Computed values

When Ta_{i} in hexagonal Ta7BiO19 in P-6c2 is calculated with r2SCAN with HSE06 band edges (remark: further charges may be stable), the (5+/4+) transition level above the valence band is 3.50 eV, the (5+/4+) transition level below the conduction band is 0.91 eV, the (4+/3+) transition level above the valence band is 3.65 eV, the (4+/3+) transition level below the conduction band is 0.77 eV, the (3+/+) transition level above the valence band is 3.78 eV and the (3+/+) transition level below the conduction band is 0.64 eV. We ran HSE06 on Mg_{i} in La0.4O0.6 glass (mean over sites) (remark: this method failed its lab check; a learned potential made the glass) and found that its (2+/+) double donor level above the valence band is 4.00 eV, its (2+/+) double donor level below the conduction band is 0.75 eV, its (+/0) donor level above the valence band is 4.27 eV, its (+/0) donor level below the conduction band is 0.47 eV, its (2+/0) transition level above the valence band is 4.13 eV and its (2+/0) transition level below the conduction band is 0.61 eV.